First-principles data

[PBEsol+DMFT] Pt2Pd2Ni5 [#12]: electronic heat capacity coefficient = 98.10 mJ/(mol K²)